Simulation summary

SrIr₂GaSn [P4/nmm, #129] / DFT-r2SCAN / unit cell volume (Z = 2): 206.7 Å³
LiCuAl₂S₄ [Pmn2₁, #31] / DFT-r2SCAN / unit cell volume (16 atoms): 303.7 Å³
MoPt2Ni [P4/mmm] / DFT-HSE06 / unit cell volume (Z = 1): 56.81 Å³ / volume per atom: 14.20 Å³
CsBa₄CuTa₂Nb₄O₂₀ [Pm, #6] / DFT-r2SCAN / unit cell volume (32 atoms): 497.3 Å³
GaAlBAs3 [Imm2] / PET-OMAD-S (machine-learned potential) / unit cell volume: 233.9 Å³ / number of formula units Z: 2
CrPt₄RhP [P4/mmm, #123] / BEEF-vdW / unit cell volume: 107.1 Å³ / number of formula units Z: 1
Zr3Nb3C2N4 [P4mm] / PET-MAD-S 1.6 (machine-learned potential) / unit cell volume: 140.9 Å³ / number of formula units Z: 1 / volume per atom: 11.75 Å³
Hf₅Cd₂B₈ [P3̄m1, #164] / DFT-r2SCAN / unit cell volume: 182.6 Å³ / number of formula units Z: 1
NaNi2AlO6 [Cmcm] / r2SCAN+U+rVV10 / unit cell volume: 444.8 Å³ / number of formula units Z: 4 / volume per atom: 11.12 Å³
orthorhombic perovskite barium plumbate / PET-OMAD-S (machine-learned potential) / unit cell volume: 316.2 Å³ / number of formula units Z: 4 / volume per atom: 15.81 Å³
Bi₂O₃ (bismuth trioxide) [Pnma, #62] / r2SCAN+D4 / unit cell volume (20 atoms): 334.4 Å³
Sr₂AgInO₄ [P4/mmm, #123] / AM05 / unit cell volume (8 atoms): 142.6 Å³ / volume per atom: 17.82 Å³